Simulation summary

With r2SCAN, we obtain for LaY2TaO7 [Cmcm] (temp. 300 K) a 50% quantile of the κ_L-weighted phonon frequency distribution of 62 1/cm and a 90% quantile of the κ_L-weighted phonon frequency distribution of 209 1/cm.
Calculations on Zr2MoO6 [P-1] (at 300 K) with r2SCAN+U yield a 50% quantile of the κ_L-weighted phonon frequency distribution of 94 1/cm and a 90% quantile of the κ_L-weighted phonon frequency distribution of 239 1/cm.
Calculations on Ni2InSbO6 [R3] (at 300 K) with r2SCAN+U yield a 50% quantile of the κ_L-weighted phonon frequency distribution of 66 1/cm and a 90% quantile of the κ_L-weighted phonon frequency distribution of 128 1/cm.
Calculations on KSn4(PO4)3 [R3c] (temp. 300 K) with r2SCAN yield a 50% quantile of the κ_L-weighted phonon frequency distribution of 27 1/cm.